Computed values

Compound  Space group  Functional  Result
TaTiSi2  P2_1/m  PBE  cell volume V (Z = 2) 121.0 Å³
IrNiAg3Ru2  Cm  PBEsol  cell volume V (Z = 2) 202.9 Å³
Cu2SnTe3  Imm2  r2SCAN  cell volume V (Z = 2) 344.5 Å³
zinc(II) sulfide (ZnS)  P6_3/mmc  PBEsol  cell volume V 63.83 Å³; number of formula units Z 2; volume per atom 15.96 Å³
SrAuIn  P-1  PBEsol  cell volume V (6 atoms) 155.8 Å³; volume per atom 25.97 Å³
IrPt2B2  C2/m  r2SCAN  cell volume V 243.6 Å³; number of atoms in the cell 20
CsLiPbF6  P312  PBEsol+D3  cell volume V (9 atoms) 168.7 Å³
TlLaCu6Al8O24  Pm-3  r2SCAN  cell volume V (Z = 1) 365.6 Å³
SnSiGeO6  P1  SevenNet-l3i5 (machine-learned potential)  cell volume V 136.4 Å³; number of atoms in the cell 9; volume per atom 15.15 Å³
Pb2S  C2/m  r2SCAN+rVV10  cell volume V 2500 Å³; number of atoms in the cell 90
FeCoPt2O6  Cmmm  SevenNet-l3i5 (machine-learned potential)  cell volume V (20 atoms) 218.8 Å³
C7H6BNO2  Fdd2  r2SCAN+rVV10  cell volume V (272 atoms) 2579 Å³
Ag3VO4  C2/c  PBE  cell volume V 491.5 Å³; number of atoms in the cell 32
TlBa2TaO6  I4/m  r2SCAN  cell volume V (Z = 2) 299.2 Å³
Cd5TeSe4  R3m  r2SCAN+rVV10  cell volume V (hexagonal axes) 886.8 Å³; number of formula units Z 3
GeSiO4  Cmmm  r2SCAN  cell volume V 102.5 Å³; number of formula units Z 2; volume per atom 8.546 Å³
CsReO2F4  P-421m  r2SCAN+rVV10  cell volume V (Z = 2) 358.1 Å³; volume per atom 22.38 Å³
Sn3Ge4Si3  Cm  PBE  cell volume V 523.9 Å³; number of formula units Z 2
Hg3AlO2F6  R-3m  r2SCAN+rVV10  cell volume V (hexagonal axes, Z = 3) 464.4 Å³
NbWTiC3  P3m1  r2SCAN  cell volume V 79.91 Å³; number of atoms in the cell 6; volume per atom 13.32 Å³
magnesia (MgO)  P4/mmm  rVV10  cell volume V 31.72 Å³; number of atoms in the cell 2
BaCu3O4  Cmmm  PET-OMat-S (machine-learned potential)  cell volume V (16 atoms) 248.6 Å³
anhydrous sodium sulfate (Na2SO4)  C2  r2SCAN  cell volume V (14 atoms) 189.8 Å³
Zr3NiCu4  P4/mmm  r2SCAN  cell volume V (8 atoms) 124.6 Å³
LiNaGa2S4  I-4  WC  cell volume V (16 atoms) 348.7 Å³
P2O2Te  Pna2_1  r2SCAN+rVV10  cell volume V 812.8 Å³; number of formula units Z 8
RbScO2  P6_3/mmc  PET-OMat-S (machine-learned potential)  cell volume V (Z = 2) 120.4 Å³
C18H16CdN14O2  P-1  r2SCAN+rVV10  cell volume V (51 atoms) 485.5 Å³
TaFe2Ru  P4mm  r2SCAN  cell volume V (4 atoms) 55.24 Å³
MnNi4  I4/m  r2SCAN  cell volume V (10 atoms) 111.1 Å³
Y2InGaO6  P-6m2  PET-OMAD-S+D3(BJ) (machine-learned potential)  cell volume V 129.7 Å³; number of formula units Z 1; volume per atom 12.97 Å³
CsRbIn2O2  Cm  r2SCAN  cell volume V 320.3 Å³; number of formula units Z 2